When SbAsO4 in I41 is calculated with r²SCAN, the total magnetic moment is 0.00 μB/formula unit.
We ran GGA-PBE on CoMnAs2 in Pmn21 (remark: another spin order may be lower) and found that its total magnetic moment is 1.24 μB/formula unit.
When MnAu4 in I4/m is calculated with r²SCAN, the total magnetic moment is 4.36 μB/formula unit.
When TiV3O6 in R3 is calculated with HSEsol (remark: other calculations of this phase find no net moment), the total magnetic moment is 1.03 μB/formula unit.
When RbAc2Ag5Sn in P-6m2 is calculated with r²SCAN, the total magnetic moment is 0.00 μB/formula unit.
We ran r²SCAN on manganese monoboride in Cmcm and found that its total magnetic moment is 2.09 μB/formula unit.
We ran r²SCAN on Mn3ThN4 in I-42m and found that its total magnetic moment is 3.11 μB/formula unit.
When Ni3IrZn in P21/c is calculated with r²SCAN, the total magnetic moment is 1.91 μB/formula unit.